Computed values

Q: What does DFT (PBE) give for titanium(II) sulfide [F-43m]?
A: The cell volume is 162.9 Å³ and the number of atoms in the cell is 8.

Task: estimate the r2SCAN meta-GGA result for ZnHfO3 [R3c].
Answer: cell volume V (hexagonal axes, Z = 6) 344.0 Å³

Q: What does PET-OMATPES (a learned potential that was trained on r2SCAN), at its own relaxed structure and not DFT's give for orthorhombic YF3 [Pnma]?
A: The unit-cell volume (Z = 4) is 191.0 Å³ and the volume per atom is 11.94 Å³.

Task: estimate the EAM (force field) result for PtCo4Pd [P3m1].
Answer: cell volume 75.03 Å³, number of atoms in the cell 6 and volume per atom 12.51 Å³

Task: estimate the DFT (PBE) result for AlB2-type yttrium diboride [P6/mmm].
Answer: volume of the conventional unit cell 36.25 Å³ and number of formula units Z 1

Q: What does HSE06 hybrid DFT give for Pd3Sn [Pmmn]?
A: The cell volume V is 127.5 Å³ and the number of atoms in the cell is 8.

Task: estimate the DFT (PBEsol) result for BaCoCuP2 [I-4m2].
Answer: volume of the unit cell (Z = 2) 179.0 Å³

Task: estimate the r2SCAN+rVV10 result for BaIn2P2 [R-3m].
Answer: volume of the conventional unit cell (hexagonal axes) 416.2 Å³ and number of atoms in the cell 15